Cu4ZnSn [P-1, No. 2]; PET-OMat-S (machine-learned potential); unit cell volume (Z = 1): 84.71 Å³
BaRh [Pm-3m, No. 221]; DFT-PBE; unit cell volume (Z = 1): 53.06 Å³